Calculated properties

compound & symmetry & case & theory & remark & result \\
\hline
InAl4BSb6 & P3m1 & - & PBEsol & - & elastic constant C44 25.42 GPa; isotropic Poisson ratio (VRH) 0.283; hardness (Vickers, empirical estimate) 4.190 GPa; speed of sound (longitudinal, polycrystalline) 4.401 km/s; polycrystalline transverse sound velocity 2.420 km/s; Debye temperature from elastic constants 264.0 K \\
Ga3AlN4 & R3m, no. 160 & +1.6% uniaxial strain along [11-20] & HSEsol+SOC & - & lowest optical phonon frequency at Γ (imaginary shown as negative) 107.4 1/cm \\
MnH2Br4 & P-1, no. 2 & - & r2SCAN+U+rVV10 shifted to the HSE06 gap & - & refractive index in the long-wavelength limit 1.87; optical permittivity ε_opt 3.49; n at 589 nm 1.91; Δn(λ → ∞) 0.266; 589 nm birefringence 0.292; ν_d 29 \\
Si2N2O & Cmc21, no. 36 & complex formed by the O vacancy and C on the N site & HSE06 & - & binding energy of the complex for C_N[0] + V_O[+2] -> (C_N-V_O)[+2] (positive = bound) 0.05 eV; binding energy of the complex for C_N[0] + V_O[+1] -> (C_N-V_O)[+1] (positive = bound) 1.15 eV; binding energy of the complex for C_N[0] + V_O[0] -> (C_N-V_O)[0] (positive = bound) 0.24 eV; binding energy of the complex for C_N[-1] + V_O[0] -> (C_N-V_O)[-1] (positive = bound) 0.24 eV; binding energy of the complex for C_N[-1] + V_O[-1] -> (C_N-V_O)[-2] (positive = bound) -0.43 eV \\
Li7PaSe6 & R3, no. 146 & - & HSE06 & - & calculated direct band gap 2.98 eV; calculated band-gap energy (incl. SOC) 2.70 eV; calculated direct band gap with SOC 2.71 eV \\
WNiAl2 & Fm-3m, no. 225 & - & r2SCAN & - & mean density of states in a window of roughly ±0.4 eV centred on E_F 0.754 states/eV per atom \\
ScHfTaO6 & P42nm & - & r2SCAN & doubtful & conduction-band effective mass 1.56 m_0 \\
Na2SrV4O12 & P4/nbm, no. 125 & at 300 K & r2SCAN & - & frequency below which phonons contribute 50% of κ_L 54 1/cm; frequency below which phonons contribute 90% of κ_L 243 1/cm \\
Gd4MgRh & F-43m & (110) surface, ending in Mg over Rh, 5 Gd and Gd6Mg2Rh2 & r2SCAN & - & Mg surface-atom displacement along the outward normal, referenced to the slab center -0.09 angstrom \\
HoMoB4 & Pbam, no. 55 & at 600 K & r2SCAN & - & third-order force as a percentage of the second-order force for classical thermal displacements 16; Γ_4ph as a percentage of Γ_total for heat-carrying phonons 3; tunnelling contribution as a percentage of thermal conductivity 3 \\
CaZn2Sb2 & P-3m1, no. 164 & (10-12) facet, terminated by Sb over Zn, from the bulk band edges & HSE06 & - & surface ionization potential 4.40 eV \\
Mn2Ni9Ge & P4/mmm & - & r2SCAN & - & Ni–Ge nearest-neighbor distance 2.49 angstrom; nearest-neighbour spacing d(Ni–Ni) 2.49 angstrom; Mn–Ni nearest-neighbor distance 2.50 angstrom \\
Cu2PSe4F & C2, no. 5 & - & r2SCAN+rVV10 & - & volume 23.6 Å³/atom \\
pyrite-type ZnO2 & - & +1% biaxial strain in the (110) plane, other dimensions held & PBEsol+D3 & - & E_strained − E_unstrained 2.572 meV/atom; mean in-plane stress σ_∥ (positive = tensile) 4.207 GPa \\
Ge2SSe3 & Cm & - & r2SCAN+D3(BJ) & - & volume 28.5 Å³/atom \\
V6MoAl & Amm2 & - & r2SCAN & - & enthalpy of formation -0.13 eV atom⁻¹ \\